DFT results

BaTiPb$_{2}$O$_{6}$ (P4mm) | mBEEF | volume of the unit cell (10 atoms): 150.4 Å³
rock-salt gallium(II) telluride (Fm$\bar{3}$m) | hybrid DFT (HSE06) | unit cell volume (8 atoms): 200.0 Å³
C$_{6}$H$_{8}$As$_{2}$O$_{4}$ (P2$_{1}$/c) | r2SCAN+D4 | volume of the unit cell: 435.9 Å³ | number of atoms in the cell: 40
lithium stannate (Li$_{2}$SnO$_{3}$) (Cmc2$_{1}$) | rigid-ion Morse (force field) (remark: doubtful: it relaxed to a cell whose proportions differ from the given one's by over 8%) | unit cell volume: 285.2 Å³ | number of atoms in the cell: 24
BaNb3Te3 (P63/m) | r2SCAN+rVV10 | unit cell volume (14 atoms): 386.5 Å³ | volume per atom: 27.61 Å³
LiScIn$_{2}$F$_{6}$ (Fm$\bar{3}$m) | HSE06+D3 | cell volume (Z = 4): 570.8 Å³
PtHg$_{4}$Cu$_{3}$ (Pmmm) | PET-OMAD-S (machine-learned potential) | cell volume V: 129.2 Å³ | number of atoms in the cell: 8
monoclinic zirconium dioxide (P2$_{1}$/c) | DFT-PBEsol | unit cell volume: 139.8 Å³ | number of formula units Z: 4 | volume per atom: 11.65 Å³
SrMoIr (P4/nmm) | DFT-PBEsol | unit cell volume: 141.7 Å³ | number of formula units Z: 2
ZrTaSnSe$_{6}$ (P3m1) | rVV10 | unit cell volume (9 atoms): 227.7 Å³
MgSnZn$_{2}$Te$_{4}$ (C2/m) | hybrid DFT (HSE06) | unit cell volume (16 atoms): 418.7 Å³
HfTaO$_{4}$ (P2/m) | rev-vdW-DF2 | unit-cell volume (6 atoms): 77.62 Å³
VTiSi2C4 (P3m1) | DFT (r2SCAN) | unit cell volume: 90.28 Å³ | number of atoms in the cell: 8
ScNbGe$_{2}$ (Amm2) | DFT-PBE | unit-cell volume: 146.2 Å³ | number of formula units Z: 2
Cu$_{9}$O$_{8}$(O$_{2}$) (P$\bar{1}$) | r2SCAN+U+rVV10 | volume of the unit cell: 187.7 Å³ | number of formula units Z: 1
BeS (P63mc) | DFT (r2SCAN) | unit cell volume: 115.5 Å³ | number of atoms in the cell: 8
NaLi3NiTeO6 (C2) | r2SCAN+U | cell volume: 235.0 Å³ | number of atoms in the cell: 24 | volume per atom: 9.790 Å³
Al$_{5}$P$_{3}$O$_{3}$ (Pmm2) | hybrid DFT (HSE06) | cell volume V (11 atoms): 196.3 Å³
ordered Ta$_{1.5}$Nb$_{0.5}$VC$_{3}$ (P4mm) | PET-OMat-S (machine-learned potential) | volume of the unit cell: 127.9 Å³ | number of atoms in the cell: 12
Hf2PdAl3 (R-3m) | r2SCAN+D3(BJ) | unit cell volume (hexagonal axes, Z = 3): 299.8 Å³
Y$_{2}$ScZn (P4mm) | DFT (LDA) | volume of the unit cell: 93.86 Å³ | number of atoms in the cell: 4
LiSc$_{4}$Al$_{3}$ (P4/mmm) | DFT (r2SCAN) | volume of the conventional unit cell: 156.2 Å³ | number of formula units Z: 1
ZrNbSb (I4/mmm) | optB88-vdW | unit cell volume: 256.0 Å³ | number of atoms in the cell: 12
SnWO$_{5}$ (Pmc2$_{1}$) | DFT (r2SCAN) | volume of the unit cell: 220.9 Å³ | number of atoms in the cell: 14
Cs$_{3}$SnSb$_{3}$ (Cm) | r2SCAN+rVV10 | volume of the conventional unit cell: 615.2 Å³ | number of formula units Z: 2
MnCdTe2 (P-3m1) | PET-OMat-S (machine-learned potential) | cell volume V (Z = 1): 107.1 Å³ | volume per atom: 26.78 Å³
Ta$_{3}$Ti$_{2}$C$_{5}$ (C2/m) | SevenNet-0 (machine-learned potential) | unit-cell volume (Z = 2): 216.5 Å³
Y$_{6}$P$_{3}$TeSe$_{2}$ (C2/m) | r2SCAN+D3(BJ) | cell volume: 574.3 Å³ | number of atoms in the cell: 24 | volume per atom: 23.93 Å³
SrHfP2 (R-3m) | DFT (LDA) | unit-cell volume (hexagonal axes): 256.3 Å³ | number of formula units Z: 3
RuGa$_{2}$ (Fddd) | MS1 | unit cell volume: 332.6 Å³ | number of formula units Z: 8 | volume per atom: 13.86 Å³
Al$_{4}$PAsBiSb (Pm) | DFT (r2SCAN) | unit-cell volume (16 atoms): 415.0 Å³ | volume per atom: 25.94 Å³
Sc$_{3}$Pt$_{2}$Sn$_{3}$ (P$\bar{6}$2m) | AM05 | volume of the conventional unit cell: 159.0 Å³ | number of atoms in the cell: 8